With r²SCAN+rVV10, we obtain for Sr2GaSiP (P21/m) a conduction-band effective mass of 0.45 m_e.
Calculations on Al (110) on top of Pt3Te4 (0001) with r²SCAN+rVV10 yield a W_sep of 0.884 J m-2, a minimum interfacial distance of 2.69 Å and a contact potential difference Φ(Al) − Φ(Pt3Te4) of -0.617 eV.
Calculations on ZnPo (F-43m) with r²SCAN+rVV10 yield a Zn 3d PDOS per atom integrated over occupied states of 10, a mean energy of the filled zinc 3d states measured from the valence band edge of -7.12 eV, a Po 6p PDOS per atom integrated over occupied states of 5.0 and a mean energy of the filled polonium 6p states measured from the valence band edge of -2.45 eV.
Calculations on ScNi4Sn (F-43m, #216) with r²SCAN, with independent particles yield a k (film, λ = 365 nm) of 2.86 and an optical constant n of the film at a wavelength of 365 nm of 2.25.
Calculations on Ga4Al3 (C2/m) with DFT-r2SCAN yield a plasma frequency of 9.19 eV, an rms electron group velocity at E_F of 12.6 ×10⁵ m/s, a product of electrical resistivity ρ and carrier mean free path λ of 7.81 ×10⁻¹⁶ Ω m², a plasma frequency along the direction where it is lowest of 8.59 eV, a largest principal plasma frequency of 9.68 eV and a ρλ product along the best axis of 7.33 ×10⁻¹⁶ Ω m².
With PET-OMat-S (machine-learned potential), we obtain for LaCo2PtAl2 (Cccm, #66) (remark: doubtful: the cell and its end members may not have kept one structure) an E_mix (ref. LaPt3Al2 and LaCo3Al2, both P6/mmm) of -32.43 meV/atom.
Calculations on Cl on O's site in Y4Zr3O12 (P-1) (site 2i at 0.41 0.58 0.18) with r²SCAN with HSE06 band edges yield a charge-state transition level (+/0) referenced to the VBM of 4.85 eV and a charge-state transition level (+/0) under the CBM of 0.98 eV.
With r²SCAN with HSE06 band edges, we obtain for a hydrogen interstitial defect in Cd3O2S (Cc, #9) a charge-state transition level (+/0) referenced to the VBM of 1.13 eV and a charge-state transition level (+/0) under the CBM of 0.01 eV.
With r²SCAN+U, we obtain for Ba2NiIrO6 (Fm-3m, #225) a C11 of 226 GPa, a C12 of 101 GPa and a C44 of 86.8 GPa.
With r²SCAN+rVV10, we obtain for RhH2F6 (C2/c, #15) a magnetic moment at the Rh site of 0.50 μB.
With Boltzmann equation in PET-MAD, on a structure that the potential relaxed and DFT didn't, we obtain for CsRbBi2 (P2_1, #4) (temperature: 300) a mean frequency-normalised phonon linewidth at room temperature from MLIP-based Boltzmann transport of 9.17 %.
Calculations on molybdenum incorporated on the germanium sublattice in half-Heusler TiPtGe (F-43m, #216) (1 of 8 replaced) with PBEsol+DMFT yield a maximum long-time d-shell magnetic moment in the paramagnetic phase of 1.097 μB and a max. d-shell μ_inst of 2.073 μB.
With r²SCAN and r²SCAN+rVV10, we obtain for Na2HPO3·5H2O (Pmn2_1, #31) a largest electro-optic tensor element r_ij of 0.47 pm/V, a maximum n³r of 1.49 pm/V and a largest n³r divided by the dielectric constant along the field of 0.32 pm/V.
With r²SCAN+rVV10, we obtain for C12H12EuNaO12 (C222_1, #20) a total magnetic moment per atom of 0.16 μB per atom.
With DFT-r2SCAN, we obtain for KYbSiS4 (P2_1, #4) (T = 300 K) a median phonon mean free path for heat conduction of 25 nm, a median heat-carrier speed of 2.1 km s⁻¹ and a τ_median of heat-conducting phonons of 9.8 ps.
With DFT-r2SCAN, we obtain for CdZnGe2P4 (I-4, #82) a modulus of rigidity of 46 GPa and an elastic modulus of 115 GPa.
With DFT-HSE06, we obtain for Pb4Lu2O7 (P-42m, #111) a calculated energy gap of 0.86 eV.
Calculations on Ba4AsS2Br (P2/m) with r²SCAN+rVV10 yield an arsenic electric field gradient (V_zz) of 2.54 ×10²¹ V/m², a η_Q(As) of 0.39, an As quadrupolar coupling constant C_Q (absolute value) of 19.1 MHz, a maximum arsenic nuclear quadrupole resonance (NQR) frequency of 9.78 MHz, a bromine electric field gradient (V_zz) of -4.07 ×10²¹ V/m² and a η_Q(Br) of 0.14.
With r²SCAN with HSE06 band edges, we obtain for magnesium incorporated on the aluminum sublattice in GaAl3O6 (P-1, #2) (2i site at (0.32, 0.08, 0.68)) (remark: further charges may be stable) an emission linewidth at room temperature for electron capture by the 0 charge state of 0.74 eV.
With r²SCAN with HSE06 band edges, we obtain for F on O's site in orthorhombic LaGaO3 (Pnma) (site 8d at 0.23 0.54 0.73) (remark: further charges may be stable) a number of unpaired electrons in the +1 charge state of 0.00 and a number of unpaired electrons in the 0 charge state of 1.
With DFT-r2SCAN, we obtain for a (001) slab of Ta3Mo (P2_1/m, #11) (thickness t = 11.0 Å) an electron work function of 3.95 eV.
Calculations on ZrMnCoSi2 (I-4m2, #119) with DFT-r2SCAN yield an average spin moment m_s per Mn site including the moments it induces of 3.4 μB and an average spin moment m_s per Co site including the moments it induces of 1.07 μB.
Calculations on Mn6CoRu (Cmmm) with DFT-r2SCAN yield a modulus of rigidity of 75.9 GPa, an elastic modulus of 187 GPa, a Poisson's ratio ν of 0.23, a ρ_calc of 7.55 g/cc, a K of 117 GPa and a universal anisotropy factor A_U of 1.8.
With DFT-r2SCAN, we obtain for NaPbCu2Cl6 (P1, #1) a Curie temperature of 147 K, a T_ord (mean field) of 250 K, a paramagnetic Curie–Weiss temperature of 250 K and an energy span of the magnon dispersion of 549 meV.
Calculations on Ag7Au4Sb (C2/m, #12) with DFT-r2SCAN yield a formation energy of -0.03 eV atom⁻¹.
With DFT-r2SCAN, we obtain for MgAlSi (P4/nmm, #129) a plasma frequency of 7.11 eV, an rms electron group velocity at E_F of 9.95 ×10⁵ m/s, a product of electrical resistivity ρ and carrier mean free path λ of 10.4 ×10⁻¹⁶ Ω m², a plasma frequency along the direction where it is lowest of 4.54 eV, a largest principal plasma frequency of 8.09 eV and a ρλ product along the best axis of 8.34 ×10⁻¹⁶ Ω m².
Calculations on La5Sn3Br (P6_3/mcm, #193) with DFT-r2SCAN yield a DOS at the Fermi level of 0.41 per eV per atom.
Calculations on K5U2Cl12 (C2/m, #12) with r²SCAN+U yield a saturation magnetization of 0.11 T and a spin polarization P at the Fermi energy of 100 %.
With r²SCAN+U, we obtain for Ag2ZnNiF6 (P-1, #2) a nickel electric field gradient (V_zz) of -0.097 ×10²¹ V/m², a η_Q(Ni) of 0.97, a Ni quadrupolar coupling constant C_Q (absolute value) of 0.380 MHz and a maximum nickel nuclear quadrupole resonance (NQR) frequency of 0.218 MHz.
With r²SCAN+rVV10 with HSE06 band edges, we obtain for P42/nmc ZrO2(001) on I-42d MgGeP2(001) a barrier height for holes going from ZrO2 to MgGeP2 of -3.61 eV and a barrier height for electrons going from MgGeP2 to ZrO2 of -0.01 eV.
Calculations on hexagonal La (0001) on top of BeO (11-20) with r²SCAN+rVV10 (remark: this method failed a lab check: work of separation) yield a W_sep of 1.02 J m-2.
With r²SCAN+rVV10 shifted to the HSE06 gap, we obtain for Ag15Nb2V3S20 (P-42m) a refractive index for 589 nm light polarised normal to the c axis of 2.75 and a n_c(589 nm) of 2.73.